Simulation summary

MgRhSn2 [Cmcm, #63] | DFT (r2SCAN) | net magnetic moment: 0.0 μB per atom
RaSnO3 [R-3m, #166] | DFT (r2SCAN) | net magnetic moment: 0.0 μB per atom